La9Rh2Te8 [R-3m] by r2SCAN meta-GGA → total magnetic moment 0.00 μB/formula unit
InSiO3 [P-31m, no. 162] by r2SCAN meta-GGA → net moment per formula unit 0.00 μB
Ta2V2Ni2B [I-4m2, no. 119] by DFT (PBE) → magnetic moment 0.38 μB per formula unit
Mn2Fe2PtNi3 [Amm2, no. 38] by WC (remark: another spin order may be lower) → net moment per formula unit 14.20 μB
Zn3Si2S3 [R3m, no. 160] by r2SCAN meta-GGA → net moment per formula unit 0.00 μB
V5S8 [C2/m] by r2SCAN meta-GGA → total magnetic moment 0.00 μB/formula unit
TiTa2 [P-3m1, no. 164] by DFT (PBE) → total spin moment 0.00 μB per formula unit
CuAu2Zn [Fm-3m, no. 225] by r2SCAN meta-GGA → net moment m per formula unit 0.00 μ_B
Ag4NiTe4 [P-43m, no. 215] by r2SCAN+rVV10 → magnetic moment 0.00 μB per formula unit
Tc8BC [P-6m2, no. 187] by DFT (PBEsol) → magnetic moment 0.00 μB/formula unit
Ta2Nb3Ni17TlSb2 [P4/mmm, no. 123] by r2SCAN meta-GGA → total moment μ_tot 0.00 μB per formula unit
CuCrO4 [I-4, no. 82] by r2SCAN meta-GGA (remark: the magnetic order is undecided) → net magnetic moment 1.00 μB per formula unit